Simulation summary

BSE on r2SCAN run on SiClF3 in R3m finished: linear dichroism in Cl K-edge XAS = 0.71 Mb, energy of the first Cl K-edge peak below the conduction band minimum (BSE) = 4.4 eV